We ran HSE06 on SrCaCu4O4 (I-4m2) (+6.75% shear strain between [100] and [001]) and found that its mean distance to the closest neighbouring atom is 1.948 angstrom.

We ran r²SCAN+D3(BJ) on GaSeF (P21/m) (remark: doubtful) and found that its mean distance to the closest neighbouring atom is 1.978 angstrom, its unit-cell parameter a is 5.213 angstrom, its unit-cell edge length c is 6.540 angstrom, its angle between the a and c axes of the conventional cell is 104.7 degrees and its mean radius of the first coordination shell around the fluorine site is 1.758 angstrom.

When orthorhombic POBr3 (phosphoryl bromide) (Pmn21) (lattice fixed to that of POCl3) is calculated with HSE06+D3, the mean distance to the closest neighbouring atom is 1.876 angstrom and the mean radius of the first coordination shell around the bromine site is 2.154 angstrom.

When rhombohedral PbTiO3 (lead titanium oxide) (R3m) (lattice fixed to that of PbHfO3) is calculated with PBEsol, the mean distance to the closest neighbouring atom is 1.972 angstrom and the average Ti-site bond length (6 nearest neighbors) is 2.086 angstrom.

We ran r²SCAN on NbAl2Mn3 (P4/mmm) (on the lattice of HfAl2Mn3) and found that its mean distance to the closest neighbouring atom is 2.704 angstrom and its average Nb-site bond length (14 nearest neighbors) is 2.903 angstrom.

When tetragonal La2Ni4CoSi3 (lanthanum nickel cobalt silicide) (P-4m2) ([100]–[001] shear strain: +3.6%) is calculated with r²SCAN, the mean distance to the closest neighbouring atom is 2.488 angstrom, the shortest Co nearest-neighbour distance is 2.349 angstrom and the d_max from Co to its first coordination shell is 2.392 angstrom.

When stannite copper cadmium tin selenide (I-42m) ([100]–[001] shear strain: +6.75%) is calculated with r²SCAN, the mean distance to the closest neighbouring atom is 2.467 angstrom, the shortest Sn nearest-neighbour distance is 2.572 angstrom and the d_max from Sn to its first coordination shell is 2.599 angstrom.

When trigonal BaSrCa2O2Se2 (P3m1) (lattice fixed to that of BaSrCa2O2S2) is calculated with HSE06, the mean distance to the closest neighbouring atom is 2.382 angstrom and the average Se-site bond length (3 nearest neighbors) is 2.756 angstrom.

We ran HSE06 on the (100) face of tetragonal SrAgTeF (P4/nmm) (6.4 Å slab) and found that its mean distance to the closest neighbouring atom is 2.582 angstrom, its vertical distance between the film's topmost and bottommost nuclei is 4.896 angstrom and its minimum atomic pair distance r_min is 2.331 angstrom.

We ran PBEsol on the (100) face of orthorhombic KSnBr3 (potassium tin tribromide) (Cmcm) (4.3 Å slab) and found that its mean distance to the closest neighbouring atom is 2.808 angstrom, its vertical distance between the film's topmost and bottommost nuclei is 2.763 angstrom and its minimum atomic pair distance r_min is 2.666 angstrom.